crystal	symmetry	experiment	method	result
Co2InSnO6	R3, rhombohedral	-	r²SCAN+U	Curie temperature 65 K; mean field temperature 80 K; Curie Weiss temperature 80 K; magnon bandwidth 27 meV; spin wave stiffness 82 meV Å²; exchange stiffness 0.90 pJ/m
NbCoNiZn	F-43m	-	r²SCAN	Curie temperature 192 K; mean field temperature 209 K; Curie Weiss temperature 209 K; magnon bandwidth 77 meV
Na2Fe2Cl7	P2_1, monoclinic	-	r²SCAN+U+rVV10	Curie temperature 26 K; mean field temperature 86 K; Curie Weiss temperature -89 K; magnon bandwidth 11 meV; spin wave stiffness 171 meV Å²; exchange stiffness 0.23 pJ/m
Ba2PdInO6	Fm-3m, cubic	-	r²SCAN	Curie temperature 143 K; mean field temperature 173 K; Curie Weiss temperature 173 K; magnon bandwidth 112 meV
NiCr2GeO6	R3, rhombohedral	-	r²SCAN+U	Curie temperature 106 K; mean field temperature 149 K; Curie Weiss temperature -5.8 K; magnon bandwidth 40 meV; spin wave stiffness 103 meV Å²; exchange stiffness 1.7 pJ/m
NaMgCrF6	P-31c, trigonal	-	r²SCAN+U	Curie temperature 0.35 K; mean field temperature 0.43 K; Curie Weiss temperature 0.43 K; magnon bandwidth 0.10 meV; spin wave stiffness 0.37 meV Å²; exchange stiffness 0.00 pJ/m
Rh2CuSb	Fm-3m, cubic	-	r²SCAN	Curie temperature 19 K; mean field temperature 22 K; Curie Weiss temperature 22 K; magnon bandwidth 160 meV
LiAc2IrO6	R-3	-	r²SCAN	Curie temperature 83 K; mean field temperature 116 K; Curie Weiss temperature 116 K; magnon bandwidth 49 meV; spin wave stiffness 110 meV Å²; exchange stiffness 0.69 pJ/m
MnAlCl6	C2, monoclinic	-	r²SCAN+U+rVV10	Curie temperature 11 K; mean field temperature 15 K; Curie Weiss temperature 15 K; magnon bandwidth 3.1 meV; spin wave stiffness 13 meV Å²; exchange stiffness 0.12 pJ/m
TiCrRuAl	F-43m, cubic	-	r²SCAN	Curie temperature 745 K; mean field temperature 967 K; Curie Weiss temperature 967 K; magnon bandwidth 280 meV; spin wave stiffness 485 meV Å²; exchange stiffness 10 pJ/m
Na3CrCl6	P-31c	-	r²SCAN+U	Curie temperature 1.4 K; mean field temperature 2.0 K; Curie Weiss temperature 2.0 K; magnon bandwidth 0.75 meV; spin wave stiffness 2.1 meV Å²; exchange stiffness 0.01 pJ/m
NbVO4	P21/c	-	r²SCAN+U	Curie temperature 63 K; mean field temperature 118 K; Curie Weiss temperature 118 K; magnon bandwidth 62 meV; spin wave stiffness 41 meV Å²; exchange stiffness 0.49 pJ/m
NiPtF6	P-31c, trigonal	NiPtF6 (LiSbF6 type, R-3): Curie-Weiss temperature 4 K; NiPtF6 (R-3): Curie temperature 8 K	r²SCAN+U	Curie temperature 9.7 K; mean field temperature 11 K; Curie Weiss temperature 11 K; magnon bandwidth 4.9 meV; spin wave stiffness 19 meV Å²; exchange stiffness 0.16 pJ/m
Sr2InMoO6	P2_1/c, monoclinic	-	r²SCAN+U	Curie temperature 8.7 K; mean field temperature 11 K; Curie Weiss temperature 11 K; magnon bandwidth 11 meV; spin wave stiffness 30 meV Å²; exchange stiffness 0.09 pJ/m
Ra2ZnReO6	Fm-3m	-	r²SCAN	Curie temperature 227 K; mean field temperature 301 K; Curie Weiss temperature 301 K; magnon bandwidth 225 meV
NiIrO4	I41md	-	r²SCAN	Curie temperature 170 K; mean field temperature 278 K; Curie Weiss temperature 278 K; magnon bandwidth 297 meV